At the r2SCAN+U level, a random mixed crystal of GdV0.5Ga0.5O3 [Pnma, No. 62] shows a mixing enthalpy ΔH_mix of 1.3 meV/atom, an Ω (regular solution model) of 0.026 eV per shared site, a net spin magnetic moment per atom of 1.20 μB/atom, a crystal density of 7.76 g/cm^3 and an excess volume over the linear Vegard interpolation between end members of -0.1 %.
According to r2SCAN, a random mixed crystal of Ba0.754Sr0.246O [Fm-3m, No. 225] has a mixing enthalpy ΔH_mix of 17.7 meV/atom, an Ω (regular solution model) of 0.191 eV per shared site, a crystal density of 5.78 g/cm^3 and an excess volume over the linear Vegard interpolation between end members of 0.2 %.